{"compound": "triclinic C12H10BrCuN6", "space_group": "P-1", "method": "r2SCAN+rVV10", "electron DOS mass mde [m0]": 2.7, "effective conduction band density of states (300 K) [cm⁻³]": 1.1e+20, "gap to the next-higher conduction band [eV]": 0.17, "valence band DOS mass [m0]": 16, "VB effective density of states at 300 K [cm⁻³]": 1.6e+21, "valence-band separation Ev1 − Ev2 [eV]": 0.10}
{"compound": "Ba2PtO4", "space_group": "I4/mmm", "method": "r²SCAN", "electron occupation of the 5p subshell per barium atom": 5.9, "DOS-weighted average of E − EF over occupied Ba 5p states [eV]": -11.41, "electron occupation of the 5d subshell per platinum atom": 7.6, "DOS-weighted average of E − EF over occupied Pt 5d states [eV]": -3.94, "electron occupation of the 2p subshell per oxygen atom": 5.2, "DOS-weighted average of E − EF over occupied O 2p states [eV]": -2.76}
{"compound": "orthorhombic Ga7 Pd2 Sc3", "space_group": "Cmmm", "method": "r²SCAN", "electron occupation of the 3d subshell per scandium atom": 1.8, "DOS-weighted average of E − EF over occupied Sc 3d states [eV]": -1.84, "electron occupation of the 4d subshell per palladium atom": 9.2, "DOS-weighted average of E − EF over occupied Pd 4d states [eV]": -3.92, "electron occupation of the 4s subshell per gallium atom": 1.1, "DOS-weighted average of E − EF over occupied Ga 4s states [eV]": -6.75}
{"compound": "monoclinic H1 Li3 O4 Te1", "space_group": "P2_1/m", "system": "positive charge carriers (holes)", "method": "r2SCAN + SOC", "Seebeck coefficient at 600 K and a carrier concentration of 1e+18 cm⁻³ [uV/K]": 742, "Seebeck coefficient at 600 K and a carrier concentration of 1e+19 cm⁻³ [uV/K]": 544, "Seebeck coefficient at 600 K and a carrier concentration of 1e+20 cm⁻³ [uV/K]": 347, "Seebeck coefficient at 600 K and a carrier concentration of 1e+21 cm⁻³ [uV/K]": 161}
{"compound": "cubic Au1 Sn1 Zr6", "space_group": "Pm-3", "method": "r²SCAN", "V/N [Å3/atom]": 22}
{"compound": "tetragonal Gd1 O8 P2 Tb1", "space_group": "I-4m2", "method": "HSE", "remark": "4f levels left out", "computed minimum direct band gap [eV]": 7.82}
{"compound": "monoclinic Br5 Ge1 Ra5", "space_group": "C2/m", "method": "r2SCAN+rVV10", "plasma frequency ωp [eV]": 1.97, "rms band velocity at the Fermi level [×10⁵ m/s]": 4.30, "ρ·λ [×10⁻¹⁶ Ω m²]": 56.2, "plasma frequency along the direction where it is lowest [eV]": 1.60, "ωp,max [eV]": 2.24, "resistivity scaling figure of merit ρλ for the best axis [×10⁻¹⁶ Ω m²]": 44.7}
{"compound": "Sc3RuIr2Ge3", "space_group": "Amm2", "method": "r²SCAN", "unscreened free-carrier plasma energy ħω_p [eV]": 4.52, "smallest principal value of unscreened ħω_p [eV]": 1.69, "position of the lowest plasmon resonance [eV]": 19.37, "percentage of solar radiation absorbed by an opaque slab [%]": 45, "visible transmittance T_vis at a film thickness of 10 nm [%]": 32, "spectral width of the indefinite-permittivity range [eV]": 0.52}
{"compound": "orthorhombic Mo1 O12 P2 Zr2", "space_group": "Pbcn", "method": "r²SCAN", "computed bandgap energy [eV]": 3.6}
{"compound": "Cs2SrCdSb2", "space_group": "Pmc21", "method": "r2SCAN+rVV10", "computed bandgap energy [eV]": 0.7}
{"compound": "tetragonal Cd1 Hg2 Mg1 S4", "space_group": "I-42m", "method": "Boltzmann equation in r2SCAN+rVV10", "fraction of the phonon thermal conductivity carried by interband tunneling at 300 K (r2SCAN BTE) [%]": 13.57, "anisotropy factor κ_lat(max)/κ_lat(min) at T = 300 K from the BTE with the r2SCAN meta-GGA": 1.87, "worst-direction phonon thermal conductivity kph at 300 K (Boltzmann transport, r2SCAN) [W/m·K]": 0.59, "mean ratio of phonon line width to phonon frequency at 300 K (DFT-BTE, r2SCAN) [%]": 3.78, "r²SCAN+rVV10 κl,avg at T = 300 K [W/m·K]": 0.933}
{"compound": "tetragonal B1 C4 K1 N4", "space_group": "I4_1/a", "method": "r²SCAN", "root-mean-square displacement of K along one axis at 0 K [Å]": 0.072, "root-mean-square displacement of B along one axis at 0 K [Å]": 0.068, "root-mean-square displacement of C along one axis at 0 K [Å]": 0.075, "root-mean-square displacement of N along one axis at 0 K [Å]": 0.090}